{"formula": "Pd3TeS3Se2", "sg": "#8", "xc": "HSE", "volume of the unit cell (18 atoms) [Å³]": 351.4}